First-principles data

With r2SCAN+D3(BJ), we obtain for a two-dimensional crystal of monoclinic CaThI₆ (C2/m) (layer count 2) a cleavage energy E_cl of 0.19 J/m². With PET-OMAD-S+D3(BJ) (machine-learned potential), we obtain for a two-dimensional crystal of rhombohedral HfPt₂S₆ (R3̄) (layer count 2) a cleavage energy E_cl of 0.72 J/m². Calculations on a sheet of AgGaP2S6 (C2) (1 layer) with rVV10 yield a cleavage energy E_cl of 0.33 J/m². Calculations on a two-dimensional crystal of hexagonal SnZnS₂ (P6₃mc) (1 monolayer) with rVV10 yield a cleavage energy E_cl of 0.73 J/m². With r2SCAN+D3(BJ)-ATM, we obtain for a sheet of NbMoS2Se2 (Cm) (1 layer) a cleavage energy E_cl of 0.37 J/m². With vdW-DF3-opt1, we obtain for a two-dimensional crystal of tetragonal In₂PbF₄ (I4/mmm) (layer count 3) a cleavage energy E_cl of 0.42 J/m². Calculations on a two-dimensional crystal of monoclinic Zr₂Sn₂S₇Se (Pm) (1 monolayer) with r2SCAN+rVV10 yield a cleavage energy E_cl of 0.27 J/m². Calculations on a two-dimensional crystal of triclinic SiAsS (P1̄) (layer count 2) with r2SCAN+D3(BJ) yield a cleavage energy E_cl of 0.29 J/m². Calculations on a two-dimensional crystal of trigonal MnSeF (P3m1) (layer count 4) with rVV10 yield a cleavage energy E_cl of 0.36 J/m². With rVV10, we obtain for a two-dimensional crystal of monoclinic ZrNb₂Te₆ (C2/m) (layer count 2) a cleavage energy E_cl of 0.56 J/m². With r2SCAN+D3(BJ), we obtain for a two-dimensional crystal of monoclinic SbS₂ (C2/m) (1 monolayer) a cleavage energy E_cl of 0.51 J/m². With rVV10, we obtain for a two-dimensional crystal of monoclinic Ga₈Te₃Se₅ (Cm) (1 monolayer) a cleavage energy E_cl of 0.33 J/m². Calculations on a two-dimensional crystal of monoclinic Hf₄SnSe₉Te (Cm) (layer count 2) with HSE06+D3 yield a cleavage energy E_cl of 0.24 J/m². Calculations on a two-dimensional crystal of monoclinic GeSeTe (C2/m) (1 monolayer) with rVV10 yield a cleavage energy E_cl of 0.44 J/m².